Computed values

Q: What does HSE06+SOC give for conduction electrons in orthorhombic SrCa3Te4 (space group Cmmm)?
A: The (S²σ/τ)_max at T = 300 K is 10 ×10¹⁰ W/(m K² s), the (S²σ/τ)_max at T = 600 K is 28 ×10¹⁰ W/(m K² s) and the (S²σ/τ)_max at T = 900 K is 50 ×10¹⁰ W/(m K² s).

Task: estimate the r²SCAN+rVV10 result for SmAsTe (space group Pnma).
Answer: ΔH_f -1.44 eV/atom

Q: What does DFT-PBEsol give for tetragonal CoNiSi4 (space group P4/mmm)?
A: The compression modulus is 183 GPa.

Task: estimate the DFT-PBEsol result for the orthorhombic SrTi2N3(010) surface (space group Immm).
Answer: electron work function 2.70 eV

Task: estimate the DFT-r2SCAN result for orthorhombic Sc3Sb2Se (space group Immm).
Answer: mean Bader charge on scandium atoms 1.60 e, mean Bader charge on antimony atoms -1.65 e and mean Bader charge on selenium atoms -1.48 e

Task: estimate the r²SCAN+rVV10 result for cubic CaAuBi.
Answer: interband ε_2 at 0.5 eV 17, interband ε_2 at 0.75 eV 14, interband ε_2 at 1 eV 13, interband ε_2 at 1.25 eV 15, interband ε_2 at 1.5 eV 18 and interband ε_2 at 2 eV 19

Task: estimate the r²SCAN+rVV10 result for the (011) surface of Bi2SeS2 (space group Immm) (ending in S over Bi).
Answer: shift of the outer S atoms toward the vacuum, relative to the slab midplane 0.04 angstrom

Q: What does r²SCAN+U and HSE06 give for monoclinic AgMn(PO4)2 (space group C2/m)?
A: The optical permittivity ε_opt is 4.54, the ionic dielectric constant ε_ion is 5.43, the RI is 2.13, the optical anisotropy Δn is 0.339, the below-bandgap Fresnel reflectance is 0.130 and the electronic polarisability is 17.9 Å³ per formula unit.